Simulation summary

1. HfPt4Cu3 (I4/mmm, tetragonal): DFT-r2SCAN plasma frequency 3.97 eV, root mean square (RMS) electron velocity on the Fermi surface 4.64 ×10⁵ m/s, product of resistivity and mean free path 15.5 ×10⁻¹⁶ Ω m², smallest principal plasma frequency 3.44 eV, largest intraband plasma frequency 4.22 eV, ρλ product along the best axis 13.5 ×10⁻¹⁶ Ω m²
2. ScMg2Ag8 (C2/m, monoclinic): DFT-r2SCAN plasma frequency 4.97 eV, root mean square (RMS) electron velocity on the Fermi surface 7.50 ×10⁵ m/s, product of resistivity and mean free path 15.5 ×10⁻¹⁶ Ω m², smallest principal plasma frequency 4.52 eV, largest intraband plasma frequency 5.18 eV, ρλ product along the best axis 14.2 ×10⁻¹⁶ Ω m²
3. La2Ga3Si (Fmmm): DFT-r2SCAN plasma frequency 3.42 eV, root mean square (RMS) electron velocity on the Fermi surface 5.37 ×10⁵ m/s, product of resistivity and mean free path 23.3 ×10⁻¹⁶ Ω m², smallest principal plasma frequency 3.03 eV, largest intraband plasma frequency 3.61 eV, ρλ product along the best axis 21.0 ×10⁻¹⁶ Ω m²
4. MgAgZn (P-6m2, hexagonal): DFT-r2SCAN plasma frequency 7.56 eV, root mean square (RMS) electron velocity on the Fermi surface 12.1 ×10⁵ m/s, product of resistivity and mean free path 10.9 ×10⁻¹⁶ Ω m², smallest principal plasma frequency 6.72 eV, largest intraband plasma frequency 7.94 eV, ρλ product along the best axis 10.0 ×10⁻¹⁶ Ω m²
5. SrLaGa (Pnma, orthorhombic): DFT-r2SCAN plasma frequency 0.48 eV, root mean square (RMS) electron velocity on the Fermi surface 2.20 ×10⁵ m/s, product of resistivity and mean free path 533 ×10⁻¹⁶ Ω m², smallest principal plasma frequency 0.35 eV, largest intraband plasma frequency 0.63 eV, ρλ product along the best axis 359 ×10⁻¹⁶ Ω m²
6. HfPd8Sb2 (Immm, orthorhombic): DFT-r2SCAN plasma frequency 2.71 eV, root mean square (RMS) electron velocity on the Fermi surface 3.81 ×10⁵ m/s, product of resistivity and mean free path 30.2 ×10⁻¹⁶ Ω m², smallest principal plasma frequency 2.13 eV, largest intraband plasma frequency 3.21 eV, ρλ product along the best axis 22.4 ×10⁻¹⁶ Ω m²
7. HfZrB4 (Immm, orthorhombic): DFT-r2SCAN plasma frequency 4.72 eV, root mean square (RMS) electron velocity on the Fermi surface 9.87 ×10⁵ m/s, product of resistivity and mean free path 22.3 ×10⁻¹⁶ Ω m², smallest principal plasma frequency 4.61 eV, largest intraband plasma frequency 4.80 eV, ρλ product along the best axis 21.6 ×10⁻¹⁶ Ω m²
8. MgNi10P3 (Fm-3m, cubic): DFT-r2SCAN plasma frequency 2.35 eV, root mean square (RMS) electron velocity on the Fermi surface 2.08 ×10⁵ m/s, product of resistivity and mean free path 20.6 ×10⁻¹⁶ Ω m²
9. Cu2Zn6Al (C2/m, monoclinic): DFT-r2SCAN plasma frequency 7.78 eV, root mean square (RMS) electron velocity on the Fermi surface 12.0 ×10⁵ m/s, product of resistivity and mean free path 10.3 ×10⁻¹⁶ Ω m², smallest principal plasma frequency 7.32 eV, largest intraband plasma frequency 8.31 eV, ρλ product along the best axis 9.35 ×10⁻¹⁶ Ω m²
10. PtRuO4 (Cmmm, orthorhombic): DFT-r2SCAN plasma frequency 0.34 eV, root mean square (RMS) electron velocity on the Fermi surface 1.15 ×10⁵ m/s, product of resistivity and mean free path 527 ×10⁻¹⁶ Ω m², smallest principal plasma frequency 0.30 eV, largest intraband plasma frequency 0.36 eV, ρλ product along the best axis 464 ×10⁻¹⁶ Ω m²
11. LaCo2GeB (I4mm, tetragonal): DFT-r2SCAN plasma frequency 3.27 eV, root mean square (RMS) electron velocity on the Fermi surface 3.42 ×10⁵ m/s, product of resistivity and mean free path 16.5 ×10⁻¹⁶ Ω m², smallest principal plasma frequency 2.63 eV, largest intraband plasma frequency 4.26 eV, ρλ product along the best axis 10.1 ×10⁻¹⁶ Ω m²
12. MgHf2Pd2 (P4/mbm, tetragonal): DFT-r2SCAN plasma frequency 3.44 eV, root mean square (RMS) electron velocity on the Fermi surface 3.86 ×10⁵ m/s, product of resistivity and mean free path 17.2 ×10⁻¹⁶ Ω m², smallest principal plasma frequency 2.86 eV, largest intraband plasma frequency 4.37 eV, ρλ product along the best axis 10.9 ×10⁻¹⁶ Ω m²
13. ScTi5Ga6 (C2/m, monoclinic): DFT-r2SCAN plasma frequency 3.51 eV, root mean square (RMS) electron velocity on the Fermi surface 3.55 ×10⁵ m/s, product of resistivity and mean free path 16.0 ×10⁻¹⁶ Ω m², smallest principal plasma frequency 2.98 eV, largest intraband plasma frequency 3.81 eV, ρλ product along the best axis 13.7 ×10⁻¹⁶ Ω m²
14. La2YNi (Cmcm, orthorhombic): DFT-r2SCAN plasma frequency 2.57 eV, root mean square (RMS) electron velocity on the Fermi surface 2.89 ×10⁵ m/s, product of resistivity and mean free path 22.8 ×10⁻¹⁶ Ω m², smallest principal plasma frequency 1.71 eV, largest intraband plasma frequency 3.08 eV, ρλ product along the best axis 16.1 ×10⁻¹⁶ Ω m²
15. TiCr5 (Cmmm, orthorhombic): DFT-r2SCAN plasma frequency 3.49 eV, root mean square (RMS) electron velocity on the Fermi surface 3.62 ×10⁵ m/s, product of resistivity and mean free path 16.3 ×10⁻¹⁶ Ω m², smallest principal plasma frequency 2.77 eV, largest intraband plasma frequency 4.29 eV, ρλ product along the best axis 9.63 ×10⁻¹⁶ Ω m²
16. Y4GaSeS2 (P2/m): DFT-r2SCAN plasma frequency 3.60 eV, root mean square (RMS) electron velocity on the Fermi surface 5.51 ×10⁵ m/s, product of resistivity and mean free path 22.5 ×10⁻¹⁶ Ω m², smallest principal plasma frequency 3.27 eV, largest intraband plasma frequency 3.99 eV, ρλ product along the best axis 20.8 ×10⁻¹⁶ Ω m²